Calculated properties

Formula & Symmetry & System & Functional & Result \\
\hline
GaAl3N4 & Pmn21 & Fe on Ga's site, in the growth that favours it most & r2SCAN with HSE06 band edges & formation energy in the +1 charge state with the Fermi level at the valence band maximum 0.63 eV; formation energy in the 0 charge state with the Fermi level at the valence band maximum 1.39 eV; formation energy in the -1 charge state with the Fermi level at the valence band maximum 4.96 eV; formation energy in the -2 charge state with the Fermi level at the valence band maximum 10.45 eV \\
LaOBr & P4/nmm & - & r2SCAN & electron occupation of the 5d subshell per lanthanum atom 1.2; mean energy of the filled lanthanum 5d states measured from the valence band edge -2.00 eV; electron occupation of the 4f subshell per lanthanum atom 0.2; mean energy of the filled lanthanum 4f states measured from the valence band edge -1.12 eV; electron occupation of the 2p subshell per oxygen atom 4.7; mean energy of the filled oxygen 2p states measured from the valence band edge -1.46 eV \\